Calculated properties

Crystal  Symmetry  Method  Result
Li2RbPSe3S  Cm  PET-OMat-S (machine-learned potential)  unit cell volume 412.2 Å³; number of atoms in the cell 16; volume per atom 25.76 Å³
SnSTe  P3m1  rVV10  unit cell volume (12 atoms) 336.0 Å³